Computed values

We ran r2SCAN on Pd2MnSn [P4/mmm] and found that its net magnetisation per formula unit is 0.00 μ_B. When La5Mg [Cmmm] is calculated with PBEsol, the net magnetisation per formula unit is 0.00 μ_B. We ran r2SCAN on Zr2Ti2N3 [C2/m] and found that its net moment per formula unit is 0.00 μB. We ran r2SCAN on MgGa2SnN4 [Pc] and found that its total magnetic moment is 0.00 μB per formula unit. We ran r2SCAN+rVV10 on Ca3(AsO4)2 [P21/c] and found that its magnetic moment is 0.00 μB per formula unit. When Hf4Zr6Rh9AuPb2Bi8 [P-4] is calculated with r2SCAN, the net moment is 0.00 μB/formula unit. We ran r2SCAN on Ta2S [Pbcm] and found that its total spin moment per formula unit is 0.00 μB. When Be15MoS16 [I-42m] is calculated with r2SCAN (remark: the magnetic order is undecided), the net moment is 4.00 μB/formula unit. We ran HSE06+D3 on Bi3TeSe2 [P-3m1] and found that its net magnetic moment is 0.00 μB per formula unit. When YBiO3 [R3c] is calculated with HSE06, the total magnetic moment per formula unit is 0.00 μB. When Zr7TiNi4 [Imma] is calculated with PBEsol, the magnetic moment is 0.00 μB per formula unit. We ran r2SCAN+U+rVV10 on K2MoBr2Cl4 [I4/m] and found that its magnetic moment is 0.00 μB/formula unit.